According to r2SCAN meta-GGA, Co3Ni2 [R-3m] has an energy of formation of 0.01 eV/atom.
According to PBE0, a complex of Hf on the Al site and an Al vacancy in theta-aluminium oxide (remark: at or just beyond a band edge in HSE06) has a transition level above valence band (-2/-3) of 7.13 eV and a transition level below conduction band (-2/-3) of 0.19 eV.
At the r2SCAN meta-GGA level, a (1 0 0) slab of Mg1 Pd4 Pt1 [Cmmm] (5.9 Å film) shows a surface energy of 1.74 J/m2.
According to MACE-MPA-0 (machine-learned potential), Zr4PtAg [P4/mmm] has a lowest optical phonon at the zone centre (negative if imaginary) of 69.38 cm⁻¹.
According to r2SCAN meta-GGA, Sr3RuO6 [P1] has a shear modulus of 46.2 GPa, a Young's modulus of 120 GPa, a Poisson ratio of 0.30, a density of 5.47 g/cm³, a hydrostatic bulk modulus of 102 GPa and a universal anisotropy index of 0.15.
According to r2SCAN meta-GGA, Cu1 Fe1 Pt2 [I4/mmm] has an absorption of a small sphere in water (400 to 700 nm) of 11 μm²/μm³ and an absorption of a small sphere in water (700 to 1350 nm) of 4.4 μm²/μm³.
According to r²SCAN+rVV10, Ba2 I2 O1 [Ibam] has a rms displacement at 298 K (I, a) of 0.157 Å, a rms displacement at 298 K (I, b) of 0.150 Å and a rms displacement at 298 K (I, c) of 0.135 Å.
According to r2SCAN meta-GGA, Mo1 N6 W2 [I4_1/amd] has a volume of 25.5 Å³/atom.
At the r²SCAN+rVV10 level, Au1 Br6 Cs1 Cu1 [P1] shows an energy above hull of 64 meV/atom, a cohesive energy of 2.62 eV/atom, a density of 4.97 g/cm³ and a formation energy with spin-orbit coupling of -0.664 eV/atom.
According to r²SCAN+rVV10, the TaN(100)–1L-GeS interface (remark: the sheet didn't stay whole) has a spacing of 2.65 Å, a work function of the contact of 3.135 eV and a change of vacuum level on adding the sheet of 0.810 eV.
According to r2SCAN meta-GGA, calcium peroxide [C2/c] has a mean Bader basin volume (Ca) of 11.4 Å³ and a mean Bader basin volume (O) of 13.3 Å³.
According to r2SCAN meta-GGA, Np3 O12 Rb2 Y1 [C2/m] has a volume of 18.9 Å³/atom.
At the r2SCAN meta-GGA level, Al5 Bi1 Ca5 [P-6m2] shows a bulk modulus of 43 GPa.
At the HSE06 hybrid DFT level, B1 Cs1 K2 O3 [Pmmn] shows a calculated least direct gap of 4.57 eV and a calculated band gap with spin-orbit coupling of 4.45 eV.
At the r2SCAN meta-GGA level, β-pentalithium aluminate (at 600 K) shows a median free path (heat carriers) of 9.2 nm, a median speed (heat carriers) of 4.6 km/s and a median lifetime (heat carriers) of 1.8 ps.
At the r²SCAN+rVV10 level, Ni1 Te5 V2 [Cmcm] shows a nearest neighbours (Ni–Te) of 2.46 Å and a nearest neighbours (V–Te) of 2.67 Å.
According to r²SCAN0, Mg1 Pb3 Se2 Te2 [Cmm2] has an onset of strong absorption (10 per μm) of 2.547 eV, a reflectance at 589 nm of 36.23 %, a refractive index at 589 nm of 4.023, an extinction coefficient at 589 nm of 0.047 and an extinction coefficient at 193 nm of 1.866.
At the r2SCAN meta-GGA level, Ba1 O6 Sr2 W1 [P2_1/c] shows a volume of 15.7 Å³/atom.
At the r2SCAN meta-GGA level, C2 V3 [R-3c] shows a field gradient Vzz (V) of 4.62 ×10²¹ V/m², a field gradient's asymmetry (V) of 0.87, a quadrupole coupling size (V) of 5.81 MHz, a highest NQR line (V) of 1.14 MHz, a field gradient Vzz (C) of 0.46 ×10²¹ V/m² and a field gradient's asymmetry (C) of 0.00.
At the r2SCAN meta-GGA level, Y3O [P6322] shows a net moment of 0.00 μB/atom.
At the r2SCAN meta-GGA level, Hf1 Ir2 Sb2 Zr1 [Pm] shows a bulk modulus of 166 GPa.
According to r2SCAN meta-GGA, Al3 Hf4 N3 Y2 [C2/c] has a mean Bader charge (Y) of 1.61 e, a mean Bader charge (Hf) of 1.42 e, a mean Bader charge (Al) of -1.01 e and a mean Bader charge (N) of -1.96 e.
According to HSEsol, Fe1 Ga4 Rh5 [P4/mmm] has a net moment of 0.46 μB/atom.
At the rVV10 level, C2 N2 S3 [Pnma] (at 4 GPa) (remark: doubtful) shows a mean electron mass of 0.68 m_e.
According to r²SCAN+rVV10, Ac1 Rb1 S4 Si1 [P2_1/m] has an energy of formation of -1.74 eV/atom.
According to DFT (PBEsol), Ga1 Sc2 Ti1 [P4/mmm] has an energy of formation of -0.28 eV/atom.
At the r²SCAN+rVV10 level, a Bi2Te2S/MoSe2 heterobilayer shows a binding energy of 15.40 meV/Å² and a spacing of 3.621 Å.
According to r²SCAN+U, Mg1 Mn3 O8 Ti1 [Cm] has a shear modulus of 59.5 GPa, a Young's modulus of 155 GPa, a Poisson ratio of 0.30, a density of 4.12 g/cm³, a hydrostatic bulk modulus of 130 GPa and a universal anisotropy index of 0.70.
According to HSE06 hybrid DFT, Ba1 La2 Pt1 [R3m] (on the lattice of BaLa2Co) has a lowest optical phonon at the zone centre (negative if imaginary) of 29.09 cm⁻¹.
At the r2SCAN meta-GGA level, Cs2 Ir1 K2 O4 [C2/m] shows an electron mass (along b) of 4.6 m_e.
According to r²SCAN with HSE06 band edges, Zr on the Sc site in zircon-type scandium vanadate [I4_1/amd] (in the growth that favours it most) (remark: further charges may be stable) has a formation energy with Fermi level in mid gap of -1.05 eV.
According to r2SCAN meta-GGA, Cl1 Li5 S2 [P2_1/c] has a field gradient Vzz (Cl) of 1.01 ×10²¹ V/m², a field gradient's asymmetry (Cl) of 0.49, a quadrupole coupling size (Cl) of 1.99 MHz and a highest NQR line (Cl) of 1.04 MHz.